Computed values

DFT (r2SCAN) gives Nb₂MoRu₃Si₃ (No. 38) a cell volume V of 260.2 Å³, a number of atoms in the cell of 18 and a volume per atom of 14.46 Å³.